Computed values

According to HSE06, Li6Ti2O7 in No. 2 has a calculated band gap of 4.89 eV.
At the TASK level, CdZn5S6 in No. 115 shows a calculated band gap of 3.45 eV.
At the r2SCAN+rVV10 level, Rb3CeY3Se8 in No. 166 shows a calculated band gap of 1.10 eV.
According to HSE06, NiGa in Cmcm has a calculated band gap of 0.00 eV.